{"formula": "Ca3Zn4Al7", "sg": "C2/m", "xc": "DFT-r2SCAN", "ρλ figure of merit along the worst transport axis [×10⁻¹⁶ Ω m²]": 23.0}
{"formula": "tetragonal SrScPt2Zn", "sg": "No. 119", "xc": "DFT-r2SCAN", "ρλ figure of merit along the worst transport axis [×10⁻¹⁶ Ω m²]": 21.9}
{"formula": "AgAu5Sb6", "sg": "C2/m", "xc": "DFT-r2SCAN", "ρλ figure of merit along the worst transport axis [×10⁻¹⁶ Ω m²]": 10.9}
{"formula": "rhombohedral LaPdCuGa", "sg": "No. 160", "xc": "DFT-r2SCAN", "ρλ figure of merit along the worst transport axis [×10⁻¹⁶ Ω m²]": 36.0}
{"formula": "Mn5Rh6As", "sg": "Immm", "xc": "DFT-r2SCAN", "ρλ figure of merit along the worst transport axis [×10⁻¹⁶ Ω m²]": 21.5, "spin polarization of the current [%]": 45}
{"formula": "Ca2NiSi2", "sg": "C2/m", "xc": "DFT-r2SCAN", "ρλ figure of merit along the worst transport axis [×10⁻¹⁶ Ω m²]": 37.1}
{"formula": "tetragonal YZr2Cu", "sg": "No. 99", "xc": "DFT-r2SCAN", "ρλ figure of merit along the worst transport axis [×10⁻¹⁶ Ω m²]": 40.8}
{"formula": "hexagonal BiPd2Te2", "sg": "No. 194", "xc": "r2SCAN+rVV10", "ρλ figure of merit along the worst transport axis [×10⁻¹⁶ Ω m²]": 16.8}
{"formula": "rhombohedral TiSnTe2", "sg": "No. 166", "xc": "r2SCAN+rVV10", "ρλ figure of merit along the worst transport axis [×10⁻¹⁶ Ω m²]": 83.3}
{"formula": "Tb", "sg": "R-3m", "xc": "DFT-r2SCAN", "ρλ figure of merit along the worst transport axis [×10⁻¹⁶ Ω m²]": 36.1}
{"formula": "tetragonal SrZnIn6", "sg": "No. 123", "xc": "DFT-r2SCAN", "ρλ figure of merit along the worst transport axis [×10⁻¹⁶ Ω m²]": 36.4}
{"formula": "tetragonal Fe5Al4", "sg": "No. 139", "xc": "DFT-r2SCAN", "ρλ figure of merit along the worst transport axis [×10⁻¹⁶ Ω m²]": 13.8, "spin polarization of the current [%]": 69}
{"formula": "monoclinic Mg2Cu4Zn3", "sg": "No. 12", "xc": "DFT-r2SCAN", "ρλ figure of merit along the worst transport axis [×10⁻¹⁶ Ω m²]": 10.5}
{"formula": "BaIn3Ge", "sg": "I4mm", "xc": "DFT-r2SCAN", "ρλ figure of merit along the worst transport axis [×10⁻¹⁶ Ω m²]": 100}
{"formula": "tetragonal BaHg3Sb", "sg": "No. 107", "xc": "r2SCAN+rVV10", "ρλ figure of merit along the worst transport axis [×10⁻¹⁶ Ω m²]": 59.4}
{"formula": "AlZr6N4", "sg": "Cmcm", "xc": "DFT-r2SCAN", "ρλ figure of merit along the worst transport axis [×10⁻¹⁶ Ω m²]": 38.5}